Calculated properties

Formula & Symmetry & Functional & Result \\
\hline
RuLiF$_6$ & R$\bar{3}$, No. 148 & DFT (r2SCAN) & u$_{rms}$,∥c(Li, 298 K) 0.138 angstrom; 298 K rms displacement ⟨u_⊥c²⟩^(1/2) of lithium atoms 0.146 angstrom; u$_{rms}$,∥c(Ru, 298 K) 0.098 angstrom; 298 K rms displacement ⟨u_⊥c²⟩^(1/2) of ruthenium atoms 0.108 angstrom; u$_{rms}$,∥c(F, 298 K) 0.135 angstrom; 298 K rms displacement ⟨u_⊥c²⟩^(1/2) of fluorine atoms 0.140 angstrom \\
GaLi$_3$SiO$_5$ & Pna2$_1$, No. 33 & DFT (r2SCAN) & root-mean-square displacement of silicon atoms along a at 298 K 0.068 angstrom; r.m.s. amplitude of vibration of silicon parallel to the b axis at 298 K 0.068 angstrom; u$_{rms}$,∥c(Si, 298 K) 0.064 angstrom; root-mean-square displacement of oxygen atoms along a at 298 K 0.082 angstrom; r.m.s. amplitude of vibration of oxygen parallel to the b axis at 298 K 0.082 angstrom; u$_{rms}$,∥c(O, 298 K) 0.082 angstrom \\
RhAsP & P2$_1$/c, No. 14 & DFT (r2SCAN) & root-mean-square displacement of phosphorus atoms along a at 298 K 0.061 angstrom; r.m.s. amplitude of vibration of phosphorus parallel to the b axis at 298 K 0.059 angstrom; u$_{rms}$,∥c(P, 298 K) 0.060 angstrom \\
GaFeTeO$_6$ & P$\bar{3}$1c, No. 163 & r²SCAN+U & u$_{rms}$,∥c(Fe, 298 K) 0.063 angstrom; 298 K rms displacement ⟨u_⊥c²⟩^(1/2) of iron atoms 0.065 angstrom; u$_{rms}$,∥c(Ga, 298 K) 0.076 angstrom; 298 K rms displacement ⟨u_⊥c²⟩^(1/2) of gallium atoms 0.055 angstrom; u$_{rms}$,∥c(Te, 298 K) 0.055 angstrom; 298 K rms displacement ⟨u_⊥c²⟩^(1/2) of tellurium atoms 0.048 angstrom \\
TiCu$_2$Rb$_2$S$_4$ & P4$_2$/mcm, No. 132 & DFT (r2SCAN) & u$_{rms}$,∥c(S, 298 K) 0.113 angstrom; 298 K rms displacement ⟨u_⊥c²⟩^(1/2) of sulfur atoms 0.101 angstrom \\
Al$_3$BC$_3$ & P6$_3$cm, No. 185 & DFT (r2SCAN) & u$_{rms}$,∥c(Al, 298 K) 0.070 angstrom; 298 K rms displacement ⟨u_⊥c²⟩^(1/2) of aluminum atoms 0.064 angstrom; u$_{rms}$,∥c(B, 298 K) 0.066 angstrom; 298 K rms displacement ⟨u_⊥c²⟩^(1/2) of boron atoms 0.073 angstrom; u$_{rms}$,∥c(C, 298 K) 0.064 angstrom; 298 K rms displacement ⟨u_⊥c²⟩^(1/2) of carbon atoms 0.068 angstrom \\
LaRbSeS & R3m, No. 160 & r²SCAN+rVV10 & u$_{rms}$,∥c(Rb, 298 K) 0.117 angstrom; 298 K rms displacement ⟨u_⊥c²⟩^(1/2) of rubidium atoms 0.138 angstrom; u$_{rms}$,∥c(La, 298 K) 0.107 angstrom; 298 K rms displacement ⟨u_⊥c²⟩^(1/2) of lanthanum atoms 0.087 angstrom; u$_{rms}$,∥c(Se, 298 K) 0.105 angstrom; 298 K rms displacement ⟨u_⊥c²⟩^(1/2) of selenium atoms 0.103 angstrom \\